DFT results

r2SCAN with spin–orbit coupling predicts that valence-band holes in In₂TeSe₂ (I4₁md, tetragonal) has a S (600 K, doping 1e+18 cm⁻³) of 601 uV/K, a S (600 K, doping 1e+19 cm⁻³) of 405 uV/K, a S (600 K, doping 1e+20 cm⁻³) of 227 uV/K and a S (600 K, doping 1e+21 cm⁻³) of 102 uV/K. HSE06 with spin–orbit coupling predicts that free carriers (electrons) in Sr₄HfTi₃O₁₂ (Cmmm, orthorhombic) has a S (600 K, doping 1e+18 cm⁻³) of -588 uV/K, a S (600 K, doping 1e+19 cm⁻³) of -390 uV/K, a S (600 K, doping 1e+20 cm⁻³) of -194 uV/K and a S (600 K, doping 1e+21 cm⁻³) of -77 uV/K. HSE06 with spin–orbit coupling gives free carriers (electrons) in Ba₃BN₃ (P4/mmm, tetragonal) a S (600 K, doping 1e+18 cm⁻³) of -504 uV/K, a S (600 K, doping 1e+19 cm⁻³) of -308 uV/K, a S (600 K, doping 1e+20 cm⁻³) of -135 uV/K and a S (600 K, doping 1e+21 cm⁻³) of -75 uV/K. r2SCAN with spin–orbit coupling gives valence-band holes in Sr₂CaUO₆ (P2₁/c, monoclinic) a S (600 K, doping 1e+18 cm⁻³) of 768 uV/K, a S (600 K, doping 1e+19 cm⁻³) of 569 uV/K, a S (600 K, doping 1e+20 cm⁻³) of 371 uV/K and a S (600 K, doping 1e+21 cm⁻³) of 177 uV/K. HSE06 with spin–orbit coupling gives electrons in YCuHfS4 (Imma) a S (600 K, doping 1e+18 cm⁻³) of -442 uV/K, a S (600 K, doping 1e+19 cm⁻³) of -250 uV/K and a S (600 K, doping 1e+20 cm⁻³) of -98 uV/K. r2SCAN with spin–orbit coupling predicts that free carriers (electrons) in Sr₆GeO₈ (Fm-3m, cubic) has a S (600 K, doping 1e+18 cm⁻³) of -466 uV/K, a S (600 K, doping 1e+19 cm⁻³) of -272 uV/K and a S (600 K, doping 1e+20 cm⁻³) of -106 uV/K. r2SCAN with spin–orbit coupling predicts that electrons in LaBiO3 (R3c) has a S (600 K, doping 1e+18 cm⁻³) of -742 uV/K, a S (600 K, doping 1e+19 cm⁻³) of -544 uV/K, a S (600 K, doping 1e+20 cm⁻³) of -346 uV/K and a S (600 K, doping 1e+21 cm⁻³) of -150 uV/K. r2SCAN with spin–orbit coupling gives valence-band holes in Bi₂Ge₂O₇ (C2/m, monoclinic) a S (600 K, doping 1e+18 cm⁻³) of 669 uV/K, a S (600 K, doping 1e+19 cm⁻³) of 471 uV/K, a S (600 K, doping 1e+20 cm⁻³) of 276 uV/K and a S (600 K, doping 1e+21 cm⁻³) of 109 uV/K. r2SCAN with spin–orbit coupling gives valence-band holes in BaSrNb₄O₁₂ (P4/mmm, tetragonal) a S (600 K, doping 1e+18 cm⁻³) of 822 uV/K, a S (600 K, doping 1e+19 cm⁻³) of 623 uV/K, a S (600 K, doping 1e+20 cm⁻³) of 425 uV/K and a S (600 K, doping 1e+21 cm⁻³) of 226 uV/K. r2SCAN with spin–orbit coupling predicts that holes in Ca2SnS4 (Pnma) has a S (600 K, doping 1e+18 cm⁻³) of 678 uV/K, a S (600 K, doping 1e+19 cm⁻³) of 480 uV/K, a S (600 K, doping 1e+20 cm⁻³) of 288 uV/K and a S (600 K, doping 1e+21 cm⁻³) of 119 uV/K. r2SCAN with spin–orbit coupling gives free carriers (electrons) in Zr₂TiNi₃PdAs₄ (Pm, monoclinic) (remark: The undoped crystal's own electrons and holes change the coefficient by 10 μV/K or more up to 10²¹ per cm³ at 300 K, up to 10²¹ at 600 K and up to 10²¹ at 900 K, and the second set's often at heavier doping and lower temperature too. Those values hang on the overlap, and on giving electrons and holes the same relaxation time. r2SCAN can close a real gap. HSE06 gives these bands no gap) a S (600 K, doping 1e+18 cm⁻³) of -10 uV/K, a S (600 K, doping 1e+19 cm⁻³) of -10 uV/K, a S (600 K, doping 1e+20 cm⁻³) of -17 uV/K and a S (600 K, doping 1e+21 cm⁻³) of -62 uV/K. r2SCAN with spin–orbit coupling predicts that electrons in GaAlTe2 (P-6m2) (remark: The undoped crystal's own electrons and holes change the coefficient by 10 μV/K or more up to 10¹⁸ per cm³ at 900 K, and the second set's often at heavier doping and lower temperature too. Those values hang on the gap, and on giving electrons and holes the same relaxation time. r2SCAN usually makes a gap too narrow. HSE06 gives these bands a gap of 1.10 eV) has a S (600 K, doping 1e+18 cm⁻³) of -578 uV/K, a S (600 K, doping 1e+19 cm⁻³) of -382 uV/K, a S (600 K, doping 1e+20 cm⁻³) of -188 uV/K and a S (600 K, doping 1e+21 cm⁻³) of -60 uV/K. HSE06 with spin–orbit coupling gives holes in Y2Pt2O7 (Fd-3m) (remark: The holes are so heavy that they may hop rather than move in bands, which the calculation assumes) a S (600 K, doping 1e+18 cm⁻³) of 834 uV/K, a S (600 K, doping 1e+19 cm⁻³) of 636 uV/K, a S (600 K, doping 1e+20 cm⁻³) of 438 uV/K and a S (600 K, doping 1e+21 cm⁻³) of 240 uV/K. r2SCAN with spin–orbit coupling gives electrons in TeSeO4 (Cc) a S (600 K, doping 1e+18 cm⁻³) of -669 uV/K, a S (600 K, doping 1e+19 cm⁻³) of -470 uV/K, a S (600 K, doping 1e+20 cm⁻³) of -273 uV/K and a S (600 K, doping 1e+21 cm⁻³) of -93 uV/K. HSE06 with spin–orbit coupling predicts that free carriers (electrons) in GaAl₄P₅ (Imm2, orthorhombic) has a S (600 K, doping 1e+18 cm⁻³) of -553 uV/K, a S (600 K, doping 1e+19 cm⁻³) of -356 uV/K, a S (600 K, doping 1e+20 cm⁻³) of -172 uV/K and a S (600 K, doping 1e+21 cm⁻³) of -59 uV/K. HSE06 with spin–orbit coupling predicts that free carriers (electrons) in CdZn₄Se₅ (R3m, rhombohedral) has a S (600 K, doping 1e+18 cm⁻³) of -325 uV/K, a S (600 K, doping 1e+19 cm⁻³) of -147 uV/K and a S (600 K, doping 1e+20 cm⁻³) of -43 uV/K.